Crystal  Symmetry  experiment  Functional  Result
Mn (manganese)  Cmcm  Mn (I-43m): cohesive energy 2.94 eV per atom (sublimation energy), density 7.3 g/cm³ (300 K); Mn (α, I-43m): Sommerfeld coefficient 13.8 mJ/(mol K²)  r²SCAN  energy above the convex hull 0.0 meV/atom; E_coh per atom 3.23 eV per atom; electronic density of states at the Fermi level N(EF) 0.72 per eV per atom; unrenormalized Sommerfeld coefficient γ0 1.70 mJ/(mol K²); density 6.21 g/cm3
SrFeTa2N4  Cmcm  -  r²SCAN  energy above the convex hull 132 meV/atom; E_coh per atom 6.20 eV per atom; electronic density of states at the Fermi level N(EF) 0.13 per eV per atom; unrenormalized Sommerfeld coefficient γ0 2.40 mJ/(mol K²); density 9.98 g/cm3; heat of formation with spin-orbit effects included -1.008 eV per atom